Simulation summary

crystal & method & electron barrier [eV] \\
\hline
Ni(111) on KMgF3(110) (cubic perovskite structure) & r²SCAN+rVV10 with HSE06 band edges & 3.55 \\